Calculated properties

formula; symmetry; method; saturation magnetization [T]
Ca2ScPuO6; P2_1/c; DFT-r2SCAN; 0.27
Mn6TiO12; P-1; r2SCAN+U; 1.34